formula  space group  system  observed  theory  result
NiCuAu₆  I4/mmm  -  -  r2SCAN meta-GGA  convex hull distance ΔE_hull 26 meV/atom; cohesive energy of the solid 3.63 eV atom⁻¹; electronic DOS g(E_F) 0.41 per eV per atom; γ_bare 7.68 mJ/(mol K²); density 17.04 g cm⁻³; E_form (SOC) 0.002 eV atom⁻¹
ScPtAs  F4̄3m  -  -  r2SCAN meta-GGA  frequency of the lowest Γ-point optical mode (negative values denote imaginary frequencies) 151.8 cm^-1; α_V/3 (300 K) 9.250 ×10⁻⁶ K⁻¹; Gruneisen gamma at room temperature 1.781; isobaric heat capacity C_p at room temperature 71.28 J/(mol K); standard entropy at 298.15 K 100.80 J/(mol K)
Mn  Fm-3m  -  Mn (I-43m): linear thermal expansion coefficient 23 10⁻⁶/K, Grüneisen parameter 2.42 (expansion); Mn (Solid I): standard entropy 7.65 cal/(mol K) (298 K); Mn (α, I-43m): heat capacity 6.3 cal/(mol K) (298 K)  PET-OMAD-S (machine-learned potential)  α_V/3 (300 K) 13.01 ×10⁻⁶ K⁻¹; Gruneisen gamma at room temperature 2.914; isobaric heat capacity C_p at room temperature 23.97 J/(mol K); standard entropy at 298.15 K 29.80 J/(mol K)
Sr₅NbN₅  Pbcm  -  -  r2SCAN meta-GGA  vibrational entropy at 50 K 26 J/(mol K); vibrational entropy at 100 K 91 J/(mol K); vibrational entropy at 200 K 208 J/(mol K); vibrational entropy at 298 K 296 J/(mol K); vibrational entropy at 600 K 471 J/(mol K); vibrational entropy at 1000 K 606 J/(mol K)
Hf₃NbRh₁₂  Im3̄m  8 GPa  -  PBEsol+DMFT  electronic specific heat coefficient C_el/T 27.68 mJ/(mol K²)
VSn₂S₃Se₃  R3  biaxially strained by -1.2% in the (0001) plane  -  PBEsol+DMFT  electronic specific heat coefficient C_el/T 9.459 mJ/(mol K²)
Ca4Au5Si2  P2/m  -  -  r2SCAN meta-GGA  convex hull distance ΔE_hull 85 meV/atom; cohesive energy of the solid 3.86 eV atom⁻¹; electronic DOS g(E_F) 0.38 per eV per atom; γ_bare 9.9 mJ/(mol K²); density 8.13 g cm⁻³; E_form (SOC) -0.705 eV atom⁻¹
Ta2NbMo  P4/mmm  -  -  r2SCAN meta-GGA  convex hull distance ΔE_hull 43 meV/atom; cohesive energy of the solid 7.07 eV atom⁻¹; electronic DOS g(E_F) 1.12 per eV per atom; γ_bare 10.52 mJ/(mol K²); density 13.22 g cm⁻³; E_form (SOC) -0.080 eV atom⁻¹